Simulation summary

Task: estimate the r2SCAN+rVV10 shifted to the HSE06 gap result for Tl2U2S5 (Cmce).
Answer: calculated absorption onset energy minus bandgap 0.11 eV, E_onset (direct absorption, α = 10/μm) 2.55 eV, linear absorption coefficient (direct transitions, 589 nm) 7.8 per μm and η_max of an ideal 0.5 μm thick solar cell (direct transitions only) 24.0 %